{"formula": "a-Sc₄₀O₆₀", "case": "Hf(Sc) center", "xc": "HSE06", "remark": "this method missed its lab check; a learned potential made the glass; only 2 of 6 sites gave a value", "std. dev. over sites, vertical level vs. VBM, 0 → +1 [eV]": 0.13}
{"formula": "a-Hf₃₃.₃₃O₆₆.₆₇", "case": "S(Hf) center", "xc": "HSE06", "remark": "this method missed its lab check; a learned potential made the glass; only 3 of 6 sites gave a value", "std. dev. over sites, vertical level vs. VBM, 0 → +1 [eV]": 0.29}
{"formula": "a-Hf₁₆.₆₇Si₁₆.₆₇O₆₆.₆₇", "case": "Si(Hf) center", "xc": "HSE06", "remark": "this method missed its lab check; a learned potential made the glass", "std. dev. over sites, vertical level vs. VBM, -2 → -1 [eV]": 1.12}
{"formula": "amorphous Si2N2O", "case": "H on N's site", "xc": "HSE06", "remark": "this method missed its lab check in oxides; a learned potential made the glass; often inside a band", "std. dev. over sites, vertical level vs. VBM, +1 → +2 [eV]": 0.17}
{"formula": "amorphous HfAl2O5", "case": "Ru on Al's site", "xc": "HSE06", "remark": "this method missed its lab check; a learned potential made the glass", "std. dev. over sites, vertical level vs. VBM, -1 → 0 [eV]": 0.35}
{"formula": "a-Ge₃₃.₃₃O₆₆.₆₇", "case": "C(Ge) center", "xc": "HSE06", "remark": "this method missed its lab check; a learned potential made the glass; only 2 of 6 sites gave a value", "std. dev. over sites, vertical level vs. VBM, -1 → -2 [eV]": 0.04}
{"formula": "a-Y₄₀O₆₀", "case": "Cl(O) center", "xc": "HSE06", "remark": "this method missed its lab check; a learned potential made the glass; only 2 of 6 sites gave a value", "std. dev. over sites, vertical level vs. VBM, 0 → +1 [eV]": 0.25}
{"formula": "a-La₄₀O₆₀", "case": "Zr(La) center", "xc": "HSE06", "remark": "this method missed its lab check; a learned potential made the glass; only 2 of 5 sites gave a value", "std. dev. over sites, vertical level vs. VBM, 0 → +1 [eV]": 0.19}
{"formula": "amorphous Al3O3N", "case": "electrons trapped by the film itself", "xc": "HSE06", "remark": "this method missed its lab check in oxides; a learned potential made the glass", "std. dev. over sites, vertical level vs. VBM, -1 → 0 [eV]": 0.40, "std. dev. over sites, vertical level vs. VBM, -2 → -1 [eV]": 0.28}
{"formula": "a-Sr₂₀Ti₂₀O₆₀", "case": "S(O) center", "xc": "HSE06", "remark": "this method missed its lab check; a learned potential made the glass; only 2 of 6 sites gave a value", "std. dev. over sites, vertical level vs. VBM, +2 → +1 [eV]": 0.20}
{"formula": "amorphous AlN", "case": "P on Al's site", "xc": "HSE06", "remark": "this method missed its lab check in oxides; a learned potential made the glass; only 3 of 6 sites gave a value", "std. dev. over sites, vertical level vs. VBM, -1 → 0 [eV]": 0.13}